triclinic CoH4C6O3 in No. 2 by r2SCAN+rVV10 -> convex hull distance ΔE_hull 313 meV/atom, cohesive energy of the solid 5.26 eV/atom, mass density 1.91 g/cm^3
monoclinic FeCr2S4 (iron chromium sulfide) in No. 12 by r2SCAN -> convex hull distance ΔE_hull 30 meV/atom, cohesive energy of the solid 4.25 eV/atom, mass density 4.06 g/cm^3 [measured: FeCr2S4 (daubréelite, Fd-3m): density 3.842 g/cm³ (X-ray)]
Bi6UO12 in R-3 by r2SCAN -> convex hull distance ΔE_hull 0.0 meV/atom, cohesive energy of the solid 4.55 eV/atom, mass density 8.96 g/cm^3, spin-orbit-corrected formation energy per atom -1.615 eV/atom
triclinic C10H16Br2N2O2S in No. 2 by r2SCAN+rVV10 -> convex hull distance ΔE_hull 224 meV/atom, cohesive energy of the solid 4.34 eV/atom, mass density 1.99 g/cm^3
triclinic CuInIBr3 in No. 1 by r2SCAN+rVV10 -> convex hull distance ΔE_hull 61 meV/atom, cohesive energy of the solid 2.79 eV/atom, mass density 4.74 g/cm^3, spin-orbit-corrected formation energy per atom -0.669 eV/atom
monoclinic Ba6La2Al4O15 in No. 13 by r2SCAN -> convex hull distance ΔE_hull 0.0 meV/atom, cohesive energy of the solid 6.12 eV/atom, mass density 5.37 g/cm^3
monoclinic GaAlSe3 in No. 9 by r2SCAN+rVV10 -> convex hull distance ΔE_hull 5 meV/atom, cohesive energy of the solid 3.82 eV/atom, mass density 4.50 g/cm^3
orthorhombic Sb2Se3 (antimony triselenide) in No. 43 by r2SCAN+rVV10 -> convex hull distance ΔE_hull 107 meV/atom, cohesive energy of the solid 2.92 eV/atom, mass density 5.61 g/cm^3, spin-orbit-corrected formation energy per atom -0.174 eV/atom [measured: Sb2Se3 (Pnma): cohesive energy 2.82 eV per atom (heats of formation); Sb2Se3 (orthorhombic, Pnma): density 5.84 g/cm³, formation enthalpy -127 kJ/mol, or -0.263 eV/atom]
monoclinic Cs2PuAs2O6 in No. 12 by r2SCAN+rVV10 -> convex hull distance ΔE_hull 84 meV/atom, cohesive energy of the solid 4.71 eV/atom, mass density 5.57 g/cm^3, spin-orbit-corrected formation energy per atom -2.132 eV/atom
triclinic C12H12N2O8U in No. 2 by r2SCAN+rVV10 -> convex hull distance ΔE_hull 179 meV/atom, cohesive energy of the solid 5.26 eV/atom, mass density 2.69 g/cm^3, spin-orbit-corrected formation energy per atom -0.718 eV/atom
monoclinic Li2CaGeCl6 in No. 15 by r2SCAN+rVV10 -> convex hull distance ΔE_hull 43 meV/atom, cohesive energy of the solid 3.68 eV/atom, mass density 2.32 g/cm^3
orthorhombic BaCo2O4 in No. 59 by r2SCAN+U -> convex hull distance ΔE_hull 14 meV/atom, mass density 6.14 g/cm^3
Ba2CrPaS6 in P21/c by r2SCAN -> convex hull distance ΔE_hull 0.0 meV/atom, cohesive energy of the solid 5.11 eV/atom, mass density 5.07 g/cm^3, spin-orbit-corrected formation energy per atom -1.950 eV/atom
monoclinic C5H5AgO4 in No. 15 by r2SCAN+rVV10 -> convex hull distance ΔE_hull 204 meV/atom, cohesive energy of the solid 4.86 eV/atom, mass density 2.64 g/cm^3
orthorhombic PbAlO(BO3) in No. 62 by r2SCAN -> convex hull distance ΔE_hull 0.0 meV/atom, cohesive energy of the solid 5.96 eV/atom, mass density 6.32 g/cm^3, spin-orbit-corrected formation energy per atom -2.493 eV/atom
monoclinic Cs3Sm2HoTe6 in No. 12 by r2SCAN+rVV10 (remark: 4f levels left out) -> convex hull distance ΔE_hull 2 meV/atom, mass density 5.71 g/cm^3, spin-orbit-corrected formation energy per atom -1.657 eV/atom